First-principles data

At the r2SCAN+rVV10 with independent particles and HSE06's gap level, LiTaTeO6 (R3) shows a Abbe number of 31.6, a spread of the onset of absorption between polarisations of 0.01 eV, an electronic permittivity by independent particles of 4.08, a limiting solar efficiency of a film 500 nm thick of 0.0 % and an absorption coefficient at 589 nm of 0.00 per μm.